DFT results

Sr3RhTi2O9 (P-3m1, No. 164) by r2SCAN meta-GGA → conventional cell volume (Z = 1) 179.1 Å³
LaAlO3 (I4/mcm, No. 140) by vdW-DF-cx → volume of the unit cell 218.9 Å³, number of formula units Z 4, volume per atom 10.94 Å³
SnMoSe4 (P-3m1) by PBE+D3(BJ) → unit cell volume 264.6 Å³, number of atoms in the cell 12
LaHfO2(AsO4) (C2/c) by r2SCAN+rVV10 → cell volume (Z = 8) 902.2 Å³, volume per atom 12.53 Å³
NiInCl3 (Pm-3m) by r2SCAN+U+rVV10 → conventional cell volume (Z = 1) 110.6 Å³
Rb2CdSiTe4 (I-42m, No. 121) by DFT (PBEsol) → volume of the unit cell (Z = 2) 542.2 Å³
La3LuCu4Sn2 (Amm2, No. 38) by DFT (PBEsol) → volume of the conventional unit cell 443.0 Å³, number of atoms in the cell 20
CTe2 (P-3m1, No. 164) by rev-vdW-DF2 → unit cell volume (3 atoms) 62.64 Å³
rock-salt KH by SevenNet-0 (machine-learned potential) → cell volume 183.7 Å³, number of formula units Z 4
C10H22Cl6Ga2Se2 (P-1) by r2SCAN+rVV10 → cell volume V 513.2 Å³, number of formula units Z 1, volume per atom 12.22 Å³
LaPN2 (C2/c) by r2SCAN meta-GGA → volume of the conventional unit cell (16 atoms) 280.2 Å³
ferroelectric orthorhombic ZrO2 by DFT (PBE) → unit cell volume 139.2 Å³, number of formula units Z 4, volume per atom 11.60 Å³